Computed values

compound & space group & case & functional & electron effective mass [m₀] \\
\hline
ordered MgSe$_{0.5}$S$_{0.5}$ & P$\bar{4}$m2, no. 115 & [100] axis strained uniaxially by -2% & mBEEF & 0.30 \\
NaAgMnBr$_{6}$ & P312, no. 149 & - & r2SCAN+U+rVV10 & 4.60 \\
trigonal RbK2GdNb2O8 & P-3m1, No. 164 & - & r2SCAN & 1.10 \\
Rb$_{4}$TlBr$_{5}$ & I4/m, no. 87 & - & r2SCAN+rVV10 & 0.63 \\
SrCdTi2O6 & C2/c & - & r2SCAN & 0.90 \\
Rb$_{2}$CdGeSe$_{4}$ & I$\bar{4}$, no. 82 & at the lattice parameters of K$_{2}$CdGeSe$_{4}$ & r2SCAN & 0.33 \\
Li8TcO6 & R-3 & - & r2SCAN & 7.60 \\
C$_{18}$H$_{14}$F$_{2}$N$_{2}$Si & P$\bar{1}$, no. 2 & - & r2SCAN+rVV10 & 8.30 \\
AgLaSe2 & R-3m & - & WC & 0.20 \\
C$_{12}$H$_{30}$N$_{2}$O$_{7}$ & R3, no. 146 & - & r2SCAN+rVV10 & 6.00 \\
MgZn$_{3}$STe$_{3}$ & Amm2, no. 38 & [100] axis strained uniaxially by -2% & HSE06 & 0.16 \\
SnB$_{2}$O$_{3}$F$_{2}$ & P31m, no. 157 & - & r2SCAN & 1.20 \\